Simulation summary

| formula | symmetry | theory | result |
|---|---|---|---|
| orthorhombic Ni5Cu | #38 | r²SCAN | EFG Vzz (Cu) 0.40 ×10²¹ V/m²; Cu-site field-gradient asymmetry parameter 0.99; Cu quadrupolar coupling constant CQ (absolute value) 2.15 MHz; highest ν_NQR(Cu) 1.24 MHz |
| rhombohedral Li3Zn2 | #166 | r²SCAN | EFG Vzz (Zn) 1.40 ×10²¹ V/m²; Zn-site field-gradient asymmetry parameter 0.00; Zn quadrupolar coupling constant CQ (absolute value) 4.14 MHz; highest ν_NQR(Zn) 1.24 MHz |